First-principles data

C16H6O8Pb2 (C2/m, monoclinic), C vacancy defect, Wyckoff 4i, x = 0.2, y = 0, z = 0.66, at equilibrium with the decomposition phases; r2SCAN+rVV10 with HSE06 band edges (remark: further charges may be stable); formation energy (EF = Eg/2) 1.81 eV
AsBaEuI (R3m, rhombohedral); r2SCAN+rVV10; calculated band gap with SOC 0.00 eV
Ce2PaRb2Se6 (C2/m, monoclinic); r2SCAN+rVV10; EFG Vzz (Rb) -3.68 ×10²¹ V/m²; Rb-site field-gradient asymmetry parameter 0.13; magnitude of CQ(Rb) 11.9 MHz; highest nuclear quadrupole resonance frequency of rubidium 5.95 MHz
MnScInS3 (Cmcm); r2SCAN meta-GGA (remark: has imaginary modes; without LO-TO splitting); highest optical phonon frequency at Γ 357 cm^-1
La4Mg3Ir2 (P2/m); r2SCAN meta-GGA; atomic volume 28.1 Å³ per atom
Tl3TeO3F3 (R3m); r2SCAN meta-GGA; ΔHf -1.51 eV/atom
AtBr2F (Cmc2_1, orthorhombic); r2SCAN+D3(BJ); me* 1.02 mₑ
Ba2CuSi2O7 (P-421m), at 6 GPa; r2SCAN0; highest spin moment of any atom 0.818 μ_B
AlF3 (Im-3), electrons; HSE06 with spin–orbit coupling; Seebeck coefficient α for a doping density of 1e+18/cm³ at 900 K -559 uV/K; Seebeck coefficient α for a doping density of 1e+19/cm³ at 900 K -362 uV/K; Seebeck coefficient α for a doping density of 1e+20/cm³ at 900 K -176 uV/K
P6_3/mmc MoTe2 (0001) covered by I4_1/amd ScVO4 (100); r2SCAN+rVV10; W_sep 0.349 J/m²; shortest interfacial contact distance 3.13 Å; potential step due to the interface dipole 0.178 eV
C13H14O6 (P-1, triclinic); r2SCAN+rVV10; shortest H–O bond length 1.01 Å; shortest C–H bond length 1.08 Å; shortest C–O bond length 1.21 Å; first-neighbor distance r(C–C) 1.39 Å
ordered In0.75Ga0.25P (I-42m, tetragonal); an optimally tuned hybrid (PBE-based); optimally tuned short-range exact-exchange fraction 22.0 %; position variance ⟨r²⟩ − ⟨r⟩² of the tuning Wannier function 3.78 Å²
Ba2Bi2Zn (Ibam, orthorhombic), Bi antisite on the Zn site, at the chemical potential limit most favorable to the defect; r2SCAN+rVV10 with HSE06 band edges; charge-state +1 formation energy (EF at the VB maximum) 1.28 eV; charge-state 0 formation energy (EF at the VB maximum) 1.66 eV; charge-state -1 formation energy (EF at the VB maximum) 1.74 eV; charge-state -2 formation energy (EF at the VB maximum) 2.43 eV
NaBrO3 (P213); rVV10; compression modulus 35 GPa; vs observed: bulk modulus 30.8 GPa (298 K, adiabatic)
non-crystalline Sn0.75Mg0.16Zn0.09O1.75; r2SCAN+rVV10 (remark: a learned potential made the glass); volumetric mass density 6.097 g/cm^3; Young's modulus 125.592 GPa; ⟨CN_cation⟩ 5.606; average bond distance 2.059 Å; energy of formation ΔEf -1.879 eV/atom
LiRbTe3Th (Cmcm, orthorhombic); r2SCAN+rVV10; EFG Vzz (Rb) -0.30 ×10²¹ V/m²; Rb-site field-gradient asymmetry parameter 0.94; magnitude of CQ(Rb) 0.981 MHz; highest nuclear quadrupole resonance frequency of rubidium 0.558 MHz; EFG Vzz (Li) -0.037 ×10²¹ V/m²; Li-site field-gradient asymmetry parameter 0.57